* RbRaBr3 (No. 62): r2SCAN meta-GGA crystallographic density D_x 4.70 g/cm3, ΔE vs. competing phases 29 meV/atom, atomisation energy per atom 3.51 eV per atom
* Fe2SbO6 (P42nm): r2SCAN meta-GGA crystallographic density D_x 5.94 g/cm3, ΔE vs. competing phases 34 meV/atom, atomisation energy per atom 4.72 eV per atom
* LiPb2NbO5 (No. 25): vdW-DF-cx crystallographic density D_x 7.37 g/cm3
* HgZnGeS4 (No. 82): r²SCAN+rVV10 crystallographic density D_x 5.06 g/cm3, ΔE vs. competing phases 6 meV/atom, atomisation energy per atom 3.20 eV per atom
* CrPd7C (I4mm): DFT (PBE) crystallographic density D_x 10.35 g/cm3, ΔE vs. competing phases 110 meV/atom, atomisation energy per atom 4.15 eV per atom, D(E_F) 0.77 per eV per atom
* TiIrSi (No. 62): r2SCAN meta-GGA crystallographic density D_x 10.27 g/cm3, atomisation energy per atom 6.56 eV per atom, D(E_F) 0.75 per eV per atom
* Ca2PH (No. 227): DFT (PBE) crystallographic density D_x 2.00 g/cm3, ΔE vs. competing phases 164 meV/atom, atomisation energy per atom 3.19 eV per atom
* Ag3CuF6 (I4/m): r2SCAN meta-GGA crystallographic density D_x 6.21 g/cm3, ΔE vs. competing phases 13 meV/atom, atomisation energy per atom 3.21 eV per atom
* Al2TeSe4 (I4/m): r²SCAN+rVV10 crystallographic density D_x 4.56 g/cm3, ΔE vs. competing phases -6 meV/atom, atomisation energy per atom 3.69 eV per atom
* KAu3Te2 (No. 164): r²SCAN+rVV10 crystallographic density D_x 7.86 g/cm3, ΔE vs. competing phases 75 meV/atom, atomisation energy per atom 3.21 eV per atom
* L21 Fe2TiSn: r2SCAN meta-GGA crystallographic density D_x 8.01 g/cm3, atomisation energy per atom 4.43 eV per atom, D(E_F) 0.552 per eV per atom
* tetragonal Pr2MoO6 (No. 142): r2SCAN meta-GGA crystallographic density D_x 5.97 g/cm3, ΔE vs. competing phases -69 meV/atom
* BaHf2NbN5 (No. 71): r2SCAN meta-GGA crystallographic density D_x 8.96 g/cm3, atomisation energy per atom 6.43 eV per atom
* La2Rh3Ge5 (Ibam): r2SCAN meta-GGA crystallographic density D_x 8.37 g/cm3, ΔE vs. competing phases -6 meV/atom, atomisation energy per atom 5.25 eV per atom, D(E_F) 0.47 per eV per atom
* Sr2CoReO6 (No. 14): r2SCAN meta-GGA crystallographic density D_x 7.05 g/cm3, ΔE vs. competing phases -17 meV/atom, atomisation energy per atom 5.63 eV per atom
* Li2HfPtSb2 (P-4m2): r²SCAN+rVV10 crystallographic density D_x 8.44 g/cm3, atomisation energy per atom 4.28 eV per atom, D(E_F) 0.06 per eV per atom
* PbS (Pm-3m): r2SCAN meta-GGA crystallographic density D_x 8.26 g/cm3, ΔE vs. competing phases 265 meV/atom, atomisation energy per atom 3.29 eV per atom, D(E_F) 0.18 per eV per atom [lab value: PbS (Fm-3m): cohesive energy 574.2 kJ/mol (298.15 K, atomisation enthalpy at 298 K); PbS (cubic, Fm-3m): density 7.5 g/cm³]
* LiI (No. 70): DFT (PBE) crystallographic density D_x 2.80 g/cm3, ΔE vs. competing phases 34 meV/atom, atomisation energy per atom 2.67 eV per atom [lab value: LiI (Fm-3m): density 4.06 g/cm³ (activated scintillator), cohesive energy 128 kcal/mol (six-coordinate structure)]
* Tl8Bi2O7 (No. 3), nonmagnetic calculation: r2SCAN meta-GGA crystallographic density D_x 9.14 g/cm3
* Li4RuRhSi3 (P3m1): r2SCAN meta-GGA crystallographic density D_x 4.38 g/cm3, ΔE vs. competing phases 144 meV/atom, atomisation energy per atom 3.95 eV per atom, D(E_F) 0.21 per eV per atom
* Ga4P4Se3S13 (No. 1): r²SCAN+rVV10 crystallographic density D_x 3.05 g/cm3, atomisation energy per atom 3.58 eV per atom
* B2 RuGa (No. 221): r2SCAN meta-GGA crystallographic density D_x 10.52 g/cm3, ΔE vs. competing phases 5 meV/atom, atomisation energy per atom 4.89 eV per atom, D(E_F) 0.88 per eV per atom
* K3Sn2O4F3 (No. 139): r²SCAN+rVV10 crystallographic density D_x 4.51 g/cm3, atomisation energy per atom 4.33 eV per atom
* LiLuSi (No. 189): r2SCAN meta-GGA crystallographic density D_x 6.23 g/cm3, ΔE vs. competing phases -53 meV/atom, atomisation energy per atom 4.15 eV per atom, D(E_F) 0.07 per eV per atom
* BaPt2B2 (No. 70): r2SCAN meta-GGA crystallographic density D_x 10.75 g/cm3, atomisation energy per atom 5.68 eV per atom, D(E_F) 0.48 per eV per atom
* Y2BiSe3I3 (No. 59): r²SCAN+D4 crystallographic density D_x 5.09 g/cm3, ΔE vs. competing phases 16 meV/atom
* TeO2 (No. 60): DFT (PBE) crystallographic density D_x 5.14 g/cm3, ΔE vs. competing phases -98 meV/atom, atomisation energy per atom 3.88 eV per atom [lab value: TeO2 (P41212): cohesive energy 241.8 kcal/mol, or 3.495 eV per atom; TeO2 (paratellurite, P41212): density 6.018 g/cm³ (298 K, X-ray diffraction)]
* OsBeSi (No. 43): r2SCAN meta-GGA crystallographic density D_x 11.10 g/cm3, ΔE vs. competing phases -121 meV/atom, atomisation energy per atom 6.04 eV per atom
* LuCo3B2 (No. 191), nonmagnetic calculation: r2SCAN meta-GGA crystallographic density D_x 9.95 g/cm3, atomisation energy per atom 5.58 eV per atom, D(E_F) 0.51 per eV per atom
* DyRhPd6 (Fm-3m): r2SCAN meta-GGA crystallographic density D_x 11.93 g/cm3, ΔE vs. competing phases 50 meV/atom, D(E_F) 1.05 per eV per atom
* IrTe2I (No. 45): r²SCAN+rVV10 crystallographic density D_x 8.42 g/cm3, atomisation energy per atom 3.85 eV per atom
* BaTc4Si2 (Cmmm): DFT (PBE) crystallographic density D_x 7.23 g/cm3, atomisation energy per atom 5.76 eV per atom, D(E_F) 0.88 per eV per atom